Computed values

compound; symmetry; functional; formation energy [eV per atom]
ThZn₄; #139; r2SCAN meta-GGA; -0.3
Zr₆Cr₃CuIr₂; #65; r2SCAN meta-GGA; -0.3
Ca₂Sb₃; #52; r2SCAN+rVV10; -0.9
V6RhPd; Pm-3; SevenNet-0 (machine-learned potential); -0.2
Ti6ZnBi; P-6m2; r2SCAN meta-GGA; -0.1
KTlUO₄; #107; r2SCAN meta-GGA; -2.6
LiTlInNbTe₄; #23; PET-OMat-S (machine-learned potential); -0.4
Mg₁₁NiO₁₂; #123; r2SCAN+U; -2.9